Simulation summary

r2SCAN+rVV10 gives amorphous In0.14Ga0.08Te0.73Se0.05 (remark: a learned potential made the glass) a density of 5.669 g/cm^3, a Young's modulus of elasticity of 24.252 GPa, a mean coordination number of 2.920, an average bond length d_avg of 2.801 Å and an energy of formation ΔE_f of -0.141 eV atom⁻¹.

r²SCAN predicts that Co4 Hf3 Sc1 (No. 47) has a ρλ figure of merit along the worst transport axis of 16.3 ×10⁻¹⁶ Ω m² and a degree of spin polarization of the current of 67 %.

r²SCAN predicts that La5 Sc1 (No. 65) has a ρλ figure of merit along the worst transport axis of 25.9 ×10⁻¹⁶ Ω m² and a degree of spin polarization of the current of 11 %.

r2SCAN with HSE06 band edges predicts that strontium substituting for potassium in H3 K1 O8 Se2 (No. 14) (atomic chemical potentials pinned by the products of host decomposition) (remark: further charges may be stable) has a formation energy (E_F = E_g/2) of 0.94 eV.

Experiment gives ZnGeN2 (Pna21) a refractive index of 2.46 (film, at 632.8 nm, along c, ellipsometry). r²SCAN gives orthorhombic ZnGeN2 (No. 33) an average ε_∞ of 5.516 and a long-wavelength refractive index n_∞ averaged over polarisation directions of 2.349.

r²SCAN gives Ga1 La1 Zn11 (No. 12) a partial DOS of La 5d states at E_F per eV and La atom of 0.57, a partial DOS of La 4f states at E_F per eV and La atom of 0.11, a partial DOS of Zn 3d states at E_F per eV and Zn atom of 0.007, a partial DOS of Ga 4s states at E_F per eV and Ga atom of 0.059 and a partial DOS of Ga 4p states at E_F per eV and Ga atom of 0.28.

GGA-PBEsol gives Hf3V2In3 (Immm) (remark: without LO-TO splitting) an ω_max(Γ) of 267 1/cm.

AMSET without the carriers' screening of phonons (r2SCAN's bands fitted to HSE06's, with spin-orbit coupling) gives Cu1 O4 Tc1 (No. 63) (temperature: 600, bands: hse06, carriers: holes, doping: 19) a hole mobility at 600 K (AMSET) of 3 cm2/V·s, an AMSET hole mobility along the second-best axis at 600 K of 3 cm2/V·s, a POP share of the total hole scattering rate at 600 K (pure crystal) of 96 %, a hole POP scattering rate at 600 K (undoped crystal) of 213.2 per ps, a μ_p from AMSET at 600 K and 10¹⁹ holes/cm³ of 3 cm2/V·s and an electrical conductivity σ computed with AMSET for 10¹⁹ cm⁻³ hole doping at 600 K of 4 S/cm.